Computed values

Compound & Space group & Case & Theory & Harmonic vibrational heat capacity at 298 K calculated with r2SCAN [J/(mol K)] \\
\hline
Ti5Sn3O & P63/mcm & - & r2SCAN, harmonic, at constant volume & 205.2 \\
CuHg2GaSe4 & I-4 & - & r2SCAN+rVV10, harmonic, at constant volume & 191.2 \\
Mg3ZnSe4 & I-42m & - & r2SCAN, harmonic, at constant volume & 184.8 \\
Nb2CH & P3m1 & - & r2SCAN, harmonic, at constant volume & 61.6 \\
Be5Se4S & R3m & - & r2SCAN+rVV10, harmonic, at constant volume & 193 \\
ilmenite-type ZnTiO3 & R-3 & - & r2SCAN, harmonic, at constant volume & 95.0 \\
Cu4Mn13Al11Te32 & P-4 & - & r2SCAN+rVV10, harmonic, at constant volume & 1416 \\
CaRu2Ge2 & I4/mmm & - & r2SCAN, harmonic, at constant volume & 116.0 \\
Ba2Ta2O7 & Cmcm & - & r2SCAN, harmonic, at constant volume & 219 \\
CaAl2Si2-type BaMg2As2 & - & - & r2SCAN, harmonic, at constant volume & 117.5 \\
Pb2Sc4HfO12 & P1 & - & r2SCAN, harmonic, at constant volume & 370 \\
AgAlTe2 & I-42d & - & r2SCAN+rVV10, harmonic, at constant volume & 94.4 \\
Ta6Co6Si & R-3m & - & r2SCAN, harmonic, at constant volume & 300 \\
LaAgOTe & P4/nmm & element: Ag & r2SCAN, harmonic, at constant volume & 93.2 \\
MgZnS2 & Pmn21 & - & r2SCAN+rVV10, harmonic, at constant volume & 88.4 \\
BaPt3Zn2 & P6/mmm & - & r2SCAN, harmonic, at constant volume & 144.6 \\
TmCo3Be2 & P6/mmm & - & r2SCAN, harmonic, at constant volume & 126.6 \\
Sc3GaO & Pm-3m & - & r2SCAN, harmonic, at constant volume & 109.5 \\
CsTlHg2S4 & I222 & - & r2SCAN, harmonic, at constant volume & 188.0 \\
Ta3W2B12 & R-3m & - & r2SCAN, harmonic, at constant volume & 262 \\
NaBa2Cu3S5 & C2/m & - & r2SCAN, harmonic, at constant volume & 258 \\
LaGa2 & P6/mmm & element: Ga & r2SCAN, harmonic, at constant volume & 72.0 \\
Ta2CP & P63/mmc & - & r2SCAN, harmonic, at constant volume & 80.8 \\
Th2PbC & R-3m & element: Pb & r2SCAN, harmonic, at constant volume & 92.8 \\
Sc6CN2 & C2/m & element: Sc & r2SCAN, harmonic, at constant volume & 184.5 \\
Sc5Si4 & P41212 & - & r2SCAN, harmonic, at constant volume & 201.6 \\
AgThNTe & P4/nmm & - & r2SCAN, harmonic, at constant volume & 90.4 \\
MgHfTiZnAl4 & Pmm2 & - & r2SCAN, harmonic, at constant volume & 178.4 \\
Eu3InO & Pm-3m & - & r2SCAN, harmonic, at constant volume & 120.0 \\
CdSnGeSbP & P1 & element: Cd & r2SCAN, harmonic, at constant volume & 118.5 \\
orthorhombic SrNbO3 & - & - & r2SCAN, harmonic, at constant volume & 100.5 \\
Zr5Sb4 & P63/mcm & - & r2SCAN, harmonic, at constant volume & 215.1 \\